DFT results

Crystal & Space group & System & Method & Remark & Result \\
\hline
Ga1 Ti2 Zn3 & R$\bar{3}$m, rhombohedral & - & PBEsol+SOC & - & density of states within about 0.4 eV of the Fermi level 0.794 states/eV per atom; largest spin moment on one atom 0.516 μB; largest orbital moment on one atom, in size 0.012 μB \\
Au5 Cu2 Hg1 & I4/mmm, tetragonal & - & r²SCAN+SOC & - & density of states within about 0.4 eV of the Fermi level 0.290 states/eV per atom \\
barium chromate(V) & R$\bar{3}$m, rhombohedral & La substitutional on Ba (LaBa) (6-fold site), 1 in 6 & HSE06 & doubtful: the cells may differ in a second way, such as a distortion that only some of them made, so their differences needn't come from the stated change & density of states within about 0.4 eV of the Fermi level 0.094 states/eV per atom \\
Ag2 Ge1 Si1 Y2 & P$\bar{6}$m2, hexagonal & 1 + 1 superlattice & HISS & - & density of states within about 0.4 eV of the Fermi level 0.220 states/eV per atom \\
Ge1 La6 S2 Te3 & C2/m, monoclinic & -1.2% uniaxial strain along [010] & EV93 & - & density of states within about 0.4 eV of the Fermi level 0.501 states/eV per atom \\
Al9 Ni2 Sr1 & P6/mmm, hexagonal & - & r2SCAN & - & density of states within about 0.4 eV of the Fermi level 0.326 states/eV per atom \\
VNiAs & Pnma & - & LDA & - & density of states within about 0.4 eV of the Fermi level 0.796 states/eV per atom \\
B4 Fe1 Mn3 & Pm, monoclinic & - & r2SCAN & - & density of states within about 0.4 eV of the Fermi level 0.348 states/eV per atom; spin polarisation near the Fermi level -2.77 %; largest spin moment on one atom 2.350 μB \\
In3 Pd2 & P$\bar{3}$m1, trigonal & - & vdW-DF-cx & - & density of states within about 0.4 eV of the Fermi level 0.281 states/eV per atom \\
Co3 Mo4 & Cmmm, orthorhombic & neutral C in an interstitial position (C$_{i}$), 28-atom cell & r2SCAN & - & density of states within about 0.4 eV of the Fermi level 0.901 states/eV per atom \\
N6 Nb5 Ta1 & Amm2, orthorhombic & - & BLYP & - & density of states within about 0.4 eV of the Fermi level 0.154 states/eV per atom \\
Cu1 Ni2 Ti5 & P4$_{2}$/mmc, tetragonal & - & LDA & - & density of states within about 0.4 eV of the Fermi level 1.526 states/eV per atom \\
Cu1 Ga1 Ta4 & P4/mcc, tetragonal & W substitutional on Ta (WTa), 1 in 16 & r²SCAN+SOC & - & density of states within about 0.4 eV of the Fermi level 0.699 states/eV per atom \\
LaNi3GaB & P-31m & neutral Ni-on-Ga antisite, 36-atom cell & OFR2 & - & density of states within about 0.4 eV of the Fermi level 0.580 states/eV per atom \\
Ca3 La1 Sr2 Te6 & C2/m, monoclinic & neutral Te-site vacancy (VTe) (next to 3 Ca and 3 Sr), 36-atom cell & PBEsol & - & density of states within about 0.4 eV of the Fermi level 0.335 states/eV per atom \\
As1 Mn1 S4 & - & ultrathin sheet & PBEsol & - & density of states within about 0.4 eV of the Fermi level 0.284 states/eV per atom; spin polarisation near the Fermi level -49.73 %; largest spin moment on one atom 2.217 μB \\
Ir1 Ta1 & Pmma, orthorhombic & Cr substitutional on Ir (CrIr) (site 1 of 2), 1 in 12 & LDA & - & density of states within about 0.4 eV of the Fermi level 0.813 states/eV per atom \\
B2 Ir2 Sr1 & Fddd, orthorhombic & neutral Ir-site vacancy (VIr), 30-atom cell & optB86b-vdW & - & density of states within about 0.4 eV of the Fermi level 0.249 states/eV per atom \\
SrAuAg2 & R3m & - & r²SCAN-L & - & density of states within about 0.4 eV of the Fermi level 0.322 states/eV per atom \\
Al5 Co2 & P6$_{3}$/mmc, hexagonal & Cu substitutional on Co (CuCo) (6-fold site), 1 in 8 & r2SCAN & - & density of states within about 0.4 eV of the Fermi level 0.284 states/eV per atom \\
Ge1 Mg3 Si1 & Pmc2$_{1}$, orthorhombic & - & AM05 & - & density of states within about 0.4 eV of the Fermi level 0.296 states/eV per atom \\
Co2 Si2 Zr1 & I4/mmm, tetragonal & - & LDA+SOC & - & density of states within about 0.4 eV of the Fermi level 0.604 states/eV per atom \\
Al2 Mo2 Ti1 & P4/mbm, tetragonal & neutral Al-site vacancy (VAl), 30-atom cell & r2SCAN & - & density of states within about 0.4 eV of the Fermi level 0.425 states/eV per atom \\
Cu2 In2 Sb1 & C2/m, monoclinic & Li substitutional on Cu (LiCu), 1 in 12 & HSE06 & - & density of states within about 0.4 eV of the Fermi level 0.291 states/eV per atom \\